Computed values

Task: estimate the r2SCAN, at 300 K with vibrations result for TmTa2N4 (Cmcm, #63).
Answer: vibrationally corrected r²SCAN volume at room temperature 11.57 Å³ per atom